1. HfN₃Ti₂ (#12): r2SCAN volume of the conventional unit cell (24 atoms) 246.2 Å³
2. CuAgIn2Se4 (I-4): PBEsol volume of the conventional unit cell 410.7 Å³, number of formula units Z 2
3. CCrN₂Nb₂ (#71): SevenNet-l3i5 (machine-learned potential) volume of the conventional unit cell 124.7 Å³, number of formula units Z 2
4. AuCaSb (#186): GAM (remark: doubtful: this method may have relaxed the cell to another structure than the given one) volume of the conventional unit cell (6 atoms) 163.7 Å³, volume per atom 27.29 Å³
5. CoCu₈Ho₈Pb₇ (#42): r2SCAN volume of the conventional unit cell (Z = 4) 2065 Å³
6. Al₂CoGa (#63): r2SCAN volume of the conventional unit cell 220.5 Å³, number of formula units Z 4, volume per atom 13.78 Å³
7. Ge₁₉S₂₂ (#38): r²SCAN+D4 volume of the conventional unit cell 2016 Å³, number of formula units Z 2
8. Mn₄Ni₅Pt (#12): SevenNet-0 (machine-learned potential) volume of the conventional unit cell (20 atoms) 250.0 Å³